DFT results

Q: What does r²SCAN give for WNi5Rh2 (C2/m, monoclinic)?
A: The volume is 12.0 Å³ per atom.

Q: What does PBEsol give for CdSbP (C2, monoclinic)?
A: The lowest optical phonon at the zone centre (negative if imaginary) is 45.27 cm⁻¹.

Q: What does HSE06 give for interstitial H in Ba2InSbSe5 (Cmc21) (remark: By its imaginary polar vibration the perfect crystal would distort at 0 K, and these numbers are for the undistorted form)?
A: The transition level above valence band (+1/-1) is 1.11 eV and the transition level below conduction band (+1/-1) is 0.36 eV.

Q: What does r2SCAN+rVV10, harmonic give for CaP2O6N2H6 (P-3, trigonal)?
A: The lowest optical phonon at Γ (negative if imaginary) by r2SCAN is 93 cm⁻¹, the highest phonon at Γ without the LO shift by r2SCAN is 3081 cm⁻¹, the lowest phonon among the waves that double the cell (negative if imaginary) by r2SCAN is 81 cm⁻¹, the most imaginary phonon (negative, or 0 if there is none) by r2SCAN is 0 cm⁻¹, the top of the phonon spectrum by r2SCAN is 3131 cm⁻¹ and the mean phonon frequency by r2SCAN is 954 cm⁻¹.

Q: What does r²SCAN give for Ca2Cu2ZrS5 (C2/m, monoclinic) (calculated at 300 K)?
A: The frequency below which heat is carried in 100 nm grains (50%) is 61 cm-1 and the frequency below which heat is carried in 100 nm grains (90%) is 178 cm-1.

Task: estimate the r²SCAN result for CaNi2Si (R-3m).
Answer: calculated band gap 0.00 eV

Q: What does r²SCAN give for Sr8Ca2La (C2/m, monoclinic)?
A: The net moment is 0.00 μB per atom.

Task: estimate the SevenNet-l3i5 (machine-learned potential) result for SrY2O4 (Pnma).
Answer: energy of formation -3.32 eV per atom